First-principles data

At the DD-r²SCANH level, NaPrTe2 (Fd-3m) (remark: 4f levels left out) shows a difference between the lowest direct and fundamental band gaps (E_dir − E_g) in DD-r2SCANH of 0.00 eV.
According to MACE-MPA-0 (machine-learned potential), Cu3Au-type PtCu3 (under uniaxial strain of -1.5% in the [110] direction) has a V/N of 12.9 Å3/atom.
According to r²SCAN+U+rVV10, AlMoO3 (P21/m) has a largest local moment of 1.70 Bohr magnetons, a μ_0M of 0.00 T and an energy gain of the FM state over the most stable alternative spin configuration of -92 meV per magnetic atom.
According to PBEsol, a thin (10-10)-oriented layer of Sr2Zn6Ga3 (≈13-Å-thick layer, indices in the ordered crystal's lattice basis) has a DOS near E_F (about ±0.2 eV) of 0.428 states/eV per atom.
According to r²SCAN, La3Y2Ge3 (P63/mcm) has a number of interstitial electrons per formula unit of 0.11.
At the r²SCAN level, MnV3S8 (P63mc) (at 300 K) shows an a-axis phonon thermal conductivity κ_ph of 3.9 W/m·K, a b-axis lattice thermal conductivity of 3.9 W/m·K and a phonon thermal conductivity parallel to c of 4.1 W/m·K.
At the r²SCAN+D3(BJ) level, C2H2BClF3N (P-1) (at 1.5 GPa) (remark: doubtful) shows a CBM effective mass of 6.40 m_e.
At the r²SCAN level, a dilute Li solute in LiCu24Al7 (Imm2) shows a dopant solution energy of -0.01 eV, a dissolution energy per dopant atom at saturation of 0.08 eV, a dopant relaxation volume of -1.6 Å³ and an E_b (solute–vacancy) of 0.04 eV.